[r2SCAN+U] CaNi2O4 in Cmcm: plasma energy ħω_p = 1.70 eV, RMS Fermi velocity = 2.66 ×10⁵ m/s, product of resistivity and mean free path = 48.8 ×10⁻¹⁶ Ω m², smallest intraband plasma frequency = 1.05 eV, maximum Drude plasma frequency = 2.32 eV, ρ_0λ along the best axis = 27.3 ×10⁻¹⁶ Ω m²
[r2SCAN] orthorhombic Sr3Ga2Sn3 in Cmcm: plasma energy ħω_p = 1.94 eV, RMS Fermi velocity = 3.85 ×10⁵ m/s, product of resistivity and mean free path = 53.9 ×10⁻¹⁶ Ω m², smallest intraband plasma frequency = 1.48 eV, maximum Drude plasma frequency = 2.14 eV, ρ_0λ along the best axis = 45.0 ×10⁻¹⁶ Ω m²
[r2SCAN] monoclinic Fe4CoRh in C2/m: plasma energy ħω_p = 5.76 eV, RMS Fermi velocity = 5.71 ×10⁵ m/s, product of resistivity and mean free path = 10.9 ×10⁻¹⁶ Ω m², smallest intraband plasma frequency = 5.46 eV, maximum Drude plasma frequency = 5.96 eV, ρ_0λ along the best axis = 9.89 ×10⁻¹⁶ Ω m²
[r2SCAN] NiCu6 in R-3m: plasma energy ħω_p = 6.64 eV, RMS Fermi velocity = 7.44 ×10⁵ m/s, product of resistivity and mean free path = 8.49 ×10⁻¹⁶ Ω m², smallest intraband plasma frequency = 6.34 eV, maximum Drude plasma frequency = 6.79 eV, ρ_0λ along the best axis = 8.21 ×10⁻¹⁶ Ω m²
[r2SCAN] monoclinic CaEu2IrO6 in P21/c: plasma energy ħω_p = 0.77 eV, RMS Fermi velocity = 0.65 ×10⁵ m/s, product of resistivity and mean free path = 61.7 ×10⁻¹⁶ Ω m², smallest intraband plasma frequency = 0.54 eV, maximum Drude plasma frequency = 1.06 eV, ρ_0λ along the best axis = 35.2 ×10⁻¹⁶ Ω m²
[r2SCAN] Rh2TiIn in P4/mmm: plasma energy ħω_p = 4.07 eV, RMS Fermi velocity = 4.15 ×10⁵ m/s, product of resistivity and mean free path = 13.9 ×10⁻¹⁶ Ω m², smallest intraband plasma frequency = 2.73 eV, maximum Drude plasma frequency = 5.91 eV, ρ_0λ along the best axis = 7.41 ×10⁻¹⁶ Ω m²
[r2SCAN] monoclinic Ta4BSe5 in C2/m: plasma energy ħω_p = 2.30 eV, RMS Fermi velocity = 4.29 ×10⁵ m/s, product of resistivity and mean free path = 45.5 ×10⁻¹⁶ Ω m², smallest intraband plasma frequency = 0.80 eV, maximum Drude plasma frequency = 3.65 eV, ρ_0λ along the best axis = 20.3 ×10⁻¹⁶ Ω m²
[r2SCAN] tetragonal NbCuGa in I4/mmm: plasma energy ħω_p = 3.81 eV, RMS Fermi velocity = 4.49 ×10⁵ m/s, product of resistivity and mean free path = 15.9 ×10⁻¹⁶ Ω m², smallest intraband plasma frequency = 3.74 eV, maximum Drude plasma frequency = 3.85 eV, ρ_0λ along the best axis = 15.3 ×10⁻¹⁶ Ω m²
[r2SCAN+rVV10] orthorhombic Sr3YS4 in Cmmm: plasma energy ħω_p = 3.42 eV, RMS Fermi velocity = 6.93 ×10⁵ m/s, product of resistivity and mean free path = 29.4 ×10⁻¹⁶ Ω m², smallest intraband plasma frequency = 3.20 eV, maximum Drude plasma frequency = 3.62 eV, ρ_0λ along the best axis = 27.0 ×10⁻¹⁶ Ω m²
[r2SCAN] La2IrCu3Ga4 in P-4m2: plasma energy ħω_p = 3.94 eV, RMS Fermi velocity = 4.37 ×10⁵ m/s, product of resistivity and mean free path = 14.9 ×10⁻¹⁶ Ω m², smallest intraband plasma frequency = 2.59 eV, maximum Drude plasma frequency = 4.46 eV, ρ_0λ along the best axis = 11.8 ×10⁻¹⁶ Ω m²
[r2SCAN+rVV10] tetragonal AmScSb in P4/nmm: plasma energy ħω_p = 2.04 eV, RMS Fermi velocity = 2.94 ×10⁵ m/s, product of resistivity and mean free path = 36.0 ×10⁻¹⁶ Ω m², smallest intraband plasma frequency = 1.73 eV, maximum Drude plasma frequency = 2.18 eV, ρ_0λ along the best axis = 31.7 ×10⁻¹⁶ Ω m²
[r2SCAN] triclinic Mn2CrSe4 in P-1: plasma energy ħω_p = 1.26 eV, RMS Fermi velocity = 2.79 ×10⁵ m/s, product of resistivity and mean free path = 91.9 ×10⁻¹⁶ Ω m², smallest intraband plasma frequency = 0.68 eV, maximum Drude plasma frequency = 1.74 eV, ρ_0λ along the best axis = 49.1 ×10⁻¹⁶ Ω m²
[r2SCAN] hexagonal Nb2VB6 in P6/mmm: plasma energy ħω_p = 6.64 eV, RMS Fermi velocity = 6.57 ×10⁵ m/s, product of resistivity and mean free path = 7.63 ×10⁻¹⁶ Ω m², smallest intraband plasma frequency = 6.09 eV, maximum Drude plasma frequency = 6.90 eV, ρ_0λ along the best axis = 6.91 ×10⁻¹⁶ Ω m²
[r2SCAN] B2 nickel monoaluminide: plasma energy ħω_p = 7.31 eV, RMS Fermi velocity = 7.80 ×10⁵ m/s, product of resistivity and mean free path = 7.29 ×10⁻¹⁶ Ω m²
[r2SCAN] SrZn6Al4 in P-6m2: plasma energy ħω_p = 5.07 eV, RMS Fermi velocity = 8.03 ×10⁵ m/s, product of resistivity and mean free path = 16.4 ×10⁻¹⁶ Ω m², smallest intraband plasma frequency = 4.67 eV, maximum Drude plasma frequency = 5.80 eV, ρ_0λ along the best axis = 12.7 ×10⁻¹⁶ Ω m²
[r2SCAN] Fe6AlSi in P4/mmm: plasma energy ħω_p = 5.64 eV, RMS Fermi velocity = 4.77 ×10⁵ m/s, product of resistivity and mean free path = 9.35 ×10⁻¹⁶ Ω m², smallest intraband plasma frequency = 5.30 eV, maximum Drude plasma frequency = 5.81 eV, ρ_0λ along the best axis = 9.08 ×10⁻¹⁶ Ω m²
[r2SCAN] orthorhombic NbRh5Pt6 in Immm: plasma energy ħω_p = 4.24 eV, RMS Fermi velocity = 2.88 ×10⁵ m/s, product of resistivity and mean free path = 8.73 ×10⁻¹⁶ Ω m², smallest intraband plasma frequency = 3.96 eV, maximum Drude plasma frequency = 4.65 eV, ρ_0λ along the best axis = 7.24 ×10⁻¹⁶ Ω m²
[r2SCAN] monoclinic Sc3Ru2Ga4 in C2/m: plasma energy ħω_p = 2.66 eV, RMS Fermi velocity = 3.84 ×10⁵ m/s, product of resistivity and mean free path = 28.0 ×10⁻¹⁶ Ω m², smallest intraband plasma frequency = 2.00 eV, maximum Drude plasma frequency = 3.15 eV, ρ_0λ along the best axis = 21.6 ×10⁻¹⁶ Ω m²
[r2SCAN] Zr4RuN2 in Cmcm: plasma energy ħω_p = 3.14 eV, RMS Fermi velocity = 3.49 ×10⁵ m/s, product of resistivity and mean free path = 18.7 ×10⁻¹⁶ Ω m², smallest intraband plasma frequency = 2.72 eV, maximum Drude plasma frequency = 3.82 eV, ρ_0λ along the best axis = 13.1 ×10⁻¹⁶ Ω m²
[r2SCAN] orthorhombic YInGaSn in Pmmm: plasma energy ħω_p = 6.38 eV, RMS Fermi velocity = 9.79 ×10⁵ m/s, product of resistivity and mean free path = 12.8 ×10⁻¹⁶ Ω m², smallest intraband plasma frequency = 5.81 eV, maximum Drude plasma frequency = 6.98 eV, ρ_0λ along the best axis = 10.8 ×10⁻¹⁶ Ω m²
[r2SCAN] rhombohedral Hf3Fe8Sn in R3m: plasma energy ħω_p = 2.28 eV, RMS Fermi velocity = 2.90 ×10⁵ m/s, product of resistivity and mean free path = 29.8 ×10⁻¹⁶ Ω m², smallest intraband plasma frequency = 2.27 eV, maximum Drude plasma frequency = 2.30 eV, ρ_0λ along the best axis = 28.9 ×10⁻¹⁶ Ω m²
[r2SCAN] orthorhombic La4NiSn3 in Pmm2: plasma energy ħω_p = 2.02 eV, RMS Fermi velocity = 2.51 ×10⁵ m/s, product of resistivity and mean free path = 32.6 ×10⁻¹⁶ Ω m², smallest intraband plasma frequency = 1.35 eV, maximum Drude plasma frequency = 2.78 eV, ρ_0λ along the best axis = 18.1 ×10⁻¹⁶ Ω m²
[r2SCAN] Ba6SrCa in Amm2: plasma energy ħω_p = 1.14 eV, RMS Fermi velocity = 2.04 ×10⁵ m/s, smallest intraband plasma frequency = 1.09 eV, maximum Drude plasma frequency = 1.18 eV
[r2SCAN] trigonal Cr6C2N in P-31m: plasma energy ħω_p = 2.17 eV, RMS Fermi velocity = 1.96 ×10⁵ m/s, product of resistivity and mean free path = 22.5 ×10⁻¹⁶ Ω m², smallest intraband plasma frequency = 2.06 eV, maximum Drude plasma frequency = 2.36 eV, ρ_0λ along the best axis = 20.3 ×10⁻¹⁶ Ω m²
[r2SCAN] orthorhombic Sc2Cu4Ga3 in Cmce: plasma energy ħω_p = 3.89 eV, RMS Fermi velocity = 4.20 ×10⁵ m/s, product of resistivity and mean free path = 14.8 ×10⁻¹⁶ Ω m², smallest intraband plasma frequency = 3.26 eV, maximum Drude plasma frequency = 4.50 eV, ρ_0λ along the best axis = 11.7 ×10⁻¹⁶ Ω m²
[r2SCAN] orthorhombic Ba3Zn9In2 in Immm: plasma energy ħω_p = 3.41 eV, RMS Fermi velocity = 4.75 ×10⁵ m/s, product of resistivity and mean free path = 22.4 ×10⁻¹⁶ Ω m², smallest intraband plasma frequency = 2.87 eV, maximum Drude plasma frequency = 3.67 eV, ρ_0λ along the best axis = 18.4 ×10⁻¹⁶ Ω m²
[r2SCAN] Pd7SbTe2 in I4/mmm: plasma energy ħω_p = 4.75 eV, RMS Fermi velocity = 5.74 ×10⁵ m/s, product of resistivity and mean free path = 12.9 ×10⁻¹⁶ Ω m², smallest intraband plasma frequency = 3.45 eV, maximum Drude plasma frequency = 5.27 eV, ρ_0λ along the best axis = 10.5 ×10⁻¹⁶ Ω m²
[r2SCAN] RhPdSi in F-43m: plasma energy ħω_p = 6.41 eV, RMS Fermi velocity = 7.63 ×10⁵ m/s, product of resistivity and mean free path = 10.1 ×10⁻¹⁶ Ω m²
[r2SCAN] hexagonal Sc6CoBi2 in P-62m: plasma energy ħω_p = 1.92 eV, RMS Fermi velocity = 2.31 ×10⁵ m/s, product of resistivity and mean free path = 33.2 ×10⁻¹⁶ Ω m², smallest intraband plasma frequency = 1.48 eV, maximum Drude plasma frequency = 2.59 eV, ρ_0λ along the best axis = 18.8 ×10⁻¹⁶ Ω m²
[r2SCAN] hexagonal Yb2Co12P7 in P-6: plasma energy ħω_p = 1.34 eV, RMS Fermi velocity = 1.39 ×10⁵ m/s, product of resistivity and mean free path = 44.2 ×10⁻¹⁶ Ω m², smallest intraband plasma frequency = 0.99 eV, maximum Drude plasma frequency = 1.85 eV, ρ_0λ along the best axis = 24.7 ×10⁻¹⁶ Ω m²
[r2SCAN] HfAu4Ga in Cmmm: plasma energy ħω_p = 4.58 eV, RMS Fermi velocity = 8.02 ×10⁵ m/s, product of resistivity and mean free path = 20.7 ×10⁻¹⁶ Ω m², smallest intraband plasma frequency = 3.42 eV, maximum Drude plasma frequency = 5.14 eV, ρ_0λ along the best axis = 15.9 ×10⁻¹⁶ Ω m²
[r2SCAN] tetragonal YbHfRh2 in P4/mmm: plasma energy ħω_p = 3.77 eV, RMS Fermi velocity = 2.56 ×10⁵ m/s, product of resistivity and mean free path = 14.9 ×10⁻¹⁶ Ω m², smallest intraband plasma frequency = 3.52 eV, maximum Drude plasma frequency = 4.24 eV, ρ_0λ along the best axis = 12.7 ×10⁻¹⁶ Ω m²